First-principles data

compound, space group, system, theory, result
Cu2 Si1 Te3, Cc, -, r2SCAN, lattice thermal conductivity in its best direction at 300 K by the Boltzmann equation in r2SCAN 6.35 W/(m K)
Mg1 S2 Zn1, P-4m2, temperature: 300, r2SCAN+rVV10, lattice thermal conductivity in its best direction at 300 K by the Boltzmann equation in r2SCAN 19.04 W/(m K); mean lattice thermal conductivity with one isotope of each element at 300 K by the Boltzmann equation in r2SCAN 18.76 W/(m K); share of the heat-carrying phonons' scattering that is by four-phonon collisions at 300 K by the Boltzmann equation in r2SCAN 9.7 %; free path beyond which half of the heat is carried at 300 K by the Boltzmann equation in r2SCAN 106.2 nm; lattice thermal conductivity along a at 300 K by the Boltzmann equation in r2SCAN 19.04 W/(m K); lattice thermal conductivity along b at 300 K by the Boltzmann equation in r2SCAN 19.04 W/(m K)
Ag1 B2 Li1 S6 Sr2, P21/c, temperature: 300, r2SCAN, lattice thermal conductivity in its best direction at 300 K by the Boltzmann equation in r2SCAN 0.48 W/(m K); mean lattice thermal conductivity with one isotope of each element at 300 K by the Boltzmann equation in r2SCAN 0.41 W/(m K); share of the heat-carrying phonons' scattering that is by four-phonon collisions at 300 K by the Boltzmann equation in r2SCAN 23.8 %; free path beyond which half of the heat is carried at 300 K by the Boltzmann equation in r2SCAN 6.1 nm; lattice thermal conductivity along a at 300 K by the Boltzmann equation in r2SCAN 0.33 W/(m K); lattice thermal conductivity along b at 300 K by the Boltzmann equation in r2SCAN 0.48 W/(m K)
Cd3 Hg3 Sb3 Se12 Sn1 Tl1, R3, temperature: 300, r2SCAN+rVV10, lattice thermal conductivity in its best direction at 300 K by the Boltzmann equation in r2SCAN 0.36 W/(m K); mean lattice thermal conductivity with one isotope of each element at 300 K by the Boltzmann equation in r2SCAN 0.28 W/(m K); share of the heat-carrying phonons' scattering that is by four-phonon collisions at 300 K by the Boltzmann equation in r2SCAN 24.5 %; free path beyond which half of the heat is carried at 300 K by the Boltzmann equation in r2SCAN 6.4 nm; lattice thermal conductivity along a at 300 K by the Boltzmann equation in r2SCAN 0.23 W/(m K); lattice thermal conductivity along b at 300 K by the Boltzmann equation in r2SCAN 0.23 W/(m K)
beta-GeS2, P21/c, -, r2SCAN+rVV10, lattice thermal conductivity in its best direction at 300 K by the Boltzmann equation in r2SCAN 1.57 W/(m K)
In1 Se6 Y3, Cmc21, -, r2SCAN+rVV10, lattice thermal conductivity in its best direction at 300 K by the Boltzmann equation in r2SCAN 2.50 W/(m K)
Al3 As4 Ga1, P-4m2, -, r2SCAN, lattice thermal conductivity in its best direction at 300 K by the Boltzmann equation in r2SCAN 51.77 W/(m K)
Ag1 Cd3 In1 S5, P1, -, r2SCAN, lattice thermal conductivity in its best direction at 300 K by the Boltzmann equation in r2SCAN 2.59 W/(m K)
BaNiO3 (barium nickelate), Pnma, temperature: 300, r2SCAN, lattice thermal conductivity in its best direction at 300 K by the Boltzmann equation in r2SCAN 40.28 W/(m K); mean lattice thermal conductivity with one isotope of each element at 300 K by the Boltzmann equation in r2SCAN 16.96 W/(m K); share of the heat-carrying phonons' scattering that is by four-phonon collisions at 300 K by the Boltzmann equation in r2SCAN 10.7 %; free path beyond which half of the heat is carried at 300 K by the Boltzmann equation in r2SCAN 20.3 nm; lattice thermal conductivity along a at 300 K by the Boltzmann equation in r2SCAN 40.28 W/(m K); lattice thermal conductivity along b at 300 K by the Boltzmann equation in r2SCAN 3.22 W/(m K)
Hf2 N4 Zr1, Cmcm, -, r2SCAN, lattice thermal conductivity in its best direction at 300 K by the Boltzmann equation in r2SCAN 19.88 W/(m K)
pyrite-type MgSe2, -, -, r2SCAN, lattice thermal conductivity in its best direction at 300 K by the Boltzmann equation in r2SCAN 6.41 W/(m K)
O6 Sc1 Y3, Ia-3, -, r2SCAN, lattice thermal conductivity in its best direction at 300 K by the Boltzmann equation in r2SCAN 8.88 W/(m K)